## triclinic FeMoO5 in P-1
r2SCAN+U results
unit-cell volume (28 atoms): 371.8 Å³
volume per atom: 13.28 Å³

## tetragonal NbNi2Si2 in I4/mmm
HSE06 results
unit-cell volume (10 atoms): 126.6 Å³